DFT results

| formula | symmetry | theory | remark | result |
|---|---|---|---|---|
| SrCaMgSi2O7 | P2_1, monoclinic | DFT (r2SCAN) | signs depend on the cell's orientation | electronic EO coefficient r22^el -0.05 pm/V; electronic EO coefficient r43^el -0.08 pm/V; electronic EO coefficient r32^el -0.08 pm/V; electronic EO coefficient r12^el 0.04 pm/V; electronic EO coefficient r63^el -0.02 pm/V; electronic EO coefficient r41^el -0.02 pm/V |
| HfZrON2 | I4mm, tetragonal | DFT (r2SCAN) | signs depend on the cell's orientation | electronic EO coefficient r51^el -0.49 pm/V; electronic EO coefficient r33^el 0.53 pm/V; electronic EO coefficient r13^el -0.35 pm/V |